Simulation summary

AM05 gives monoclinic Pb$_2$Zn$_3$CdO$_6$ (space group C2) a volume of the unit cell of 316.9 Å³ and a number of formula units Z of 2.
WC gives cubic AlYAu$_2$ (space group Fm-3m) a conventional cell volume (16 atoms) of 307.0 Å³ and a volume per atom of 19.19 Å³.
SevenNet-l3i5+D3(BJ) (machine-learned potential) gives ZrTe2O6 (space group P-3m1) a volume of the unit cell of 155.3 Å³ and a number of formula units Z of 1.
SevenNet-l3i5 (machine-learned potential) predicts that rhombohedral KBiF₄ (space group R3̄m, #166) has a cell volume V (hexagonal axes, 18 atoms) of 318.9 Å³ and a volume per atom of 17.72 Å³.
DFT (PBEsol) gives tetragonal Cd (space group I4/mmm) a cell volume V of 42.80 Å³ and a number of atoms in the cell of 2.
r2SCAN+U gives rhombohedral Rb$_2$LiCoF$_6$ (space group R-3m) a unit cell volume (hexagonal axes, Z = 6) of 843.0 Å³.
r2SCAN meta-GGA gives Nd2LuGa5O12 (space group I4122) a cell volume V of 1920 Å³ and a number of atoms in the cell of 160.
r2SCAN meta-GGA predicts that monoclinic ScTe$_2$ (space group C2/m) has a unit-cell volume (12 atoms) of 330.9 Å³ and a volume per atom of 27.57 Å³.
r2SCAN meta-GGA predicts that cubic ZrRh$_7$ (space group Fm-3m) has a unit-cell volume of 461.1 Å³, a number of formula units Z of 4 and a volume per atom of 14.41 Å³.
TPSS predicts that B2 TiFe has a volume of the conventional unit cell (2 atoms) of 25.13 Å³ and a volume per atom of 12.56 Å³.
r2SCAN meta-GGA predicts that monoclinic Li$_2$MgTiO$_4$ (space group Pc) has a conventional cell volume (16 atoms) of 178.4 Å³.
PET-MAD-S 1.6 (machine-learned potential) gives tetragonal Lu$_6$ZnInC$_2$ (space group P4/mmm) a cell volume (Z = 1) of 208.6 Å³.